Fr2RbAsCl6 (Fm-3m) | r2SCAN+rVV10 | electron density-of-states effective mass: 1.8 m_e | effective density of states in the conduction band at 300 K: 6.2e+19 cm^-3 | splitting between the lowest and second-lowest conduction bands: 0.35 eV | valence-band hole effective mass: 1.6 m_e | effective hole mass for density of states calculations: 3.6 m_e | Nv at 300 K: 1.7e+20 cm^-3
rhombohedral BaCa2Mg9 (R-3m), (0001) surface, top layer Ca, then Mg and, on the other side, top layer 3 Mg, then BaMg2 | r2SCAN | mean specific surface energy: 0.78 J m-2 | tensile surface stress averaged over both faces and all in-plane directions: 0.6 N/m
monoclinic Cs2Np2S6Zn (C2/m) | HSE06 | calculated lowest direct bandgap: 2.44 eV
amorphous La24.4Al20O33.3N22.2 | r2SCAN+rVV10 (remark: a learned potential made the glass) | density: 5.256 g/cm³ | Young's modulus: 97.043 GPa | average cation CN: 5.307 | average distance between bonded atoms: 2.290 angstrom | per-atom formation energy: -2.616 eV/atom
orthorhombic LaSi2Y (Amm2) | r2SCAN (remark: metallic, and in good metals electrons carry most of the heat) | electronic heat conductivity λe at 300 K by the Wiedemann–Franz–Lorenz law: 15 W/m·K | ratio of bulk to shear moduli (K/G): 1.53 | vl: 5.49 km s⁻¹ | shear wave velocity: 3.24 km s⁻¹ | vm: 3.59 km s⁻¹ | Debye characteristic temperature: 371 K | minimum lattice thermal conductivity: 0.80 W/m·K
rhombohedral BaGeF6(10-10)/cubic Bi4Si3O12(100) | r2SCAN+rVV10 with HSE06 band edges | VBO (BaGeF6 relative to Bi4Si3O12): -2.78 eV | CBO (BaGeF6 relative to Bi4Si3O12): 0.936 eV
double perovskite Ba2O6OsY | r2SCAN (remark: without LO-TO splitting) | top zone-centre optical mode: 797 1/cm
PbSnSSe (P2/m) | GAM | shear modulus (VRH average): 25.95 GPa | polycrystalline Young's modulus (Hill): 64.43 GPa | VRH Poisson's ratio: 0.241 | longitudinal acoustic velocity (polycrystalline average): 3.531 km s⁻¹ | vt (polycrystal): 2.062 km s⁻¹
GaVI4 (P2/m) | r2SCAN+U+rVV10 | E_form: -0.57 eV/atom
tetragonal Ga4Pt3TiY2 (P-4m2) | r2SCAN | incompressibility: 127 GPa
tetragonal HfMgSc4 (P4/mmm) | r2SCAN | calculated Eg (with SOC): 0.00 eV
hexagonal ordered Hf0.5Ti0.5N (P63/mmc) | r2SCAN | incompressibility: 266 GPa